DFT results

Calculations on B1 SrSe with SCAN yield a compression modulus of 48 GPa. Measurements on SrSe (Fm-3m) find a bulk modulus of 46.7 GPa (298 K, isothermal).
Calculations on Cu3Ni4Ti (I4/mmm) with r²SCAN yield a compression modulus of 192 GPa.
With r²SCAN, we obtain for Rb2SiS3 (C2/m) a compression modulus of 18 GPa.
With r²SCAN, we obtain for Cu2MgSi4O12 (P-1) a compression modulus of 94 GPa.
Calculations on EuC2 (C2/c) with GGA-PBEsol yield a compression modulus of 60 GPa.
With r²SCAN, we obtain for RbBa(NH2)3 (C2/c) a compression modulus of 18 GPa.
Calculations on LaMo3B4O12 (R32) with r2SCAN+U yield a compression modulus of 166 GPa.
With r²SCAN, we obtain for GaVTiC (P-3m1) a compression modulus of 169 GPa.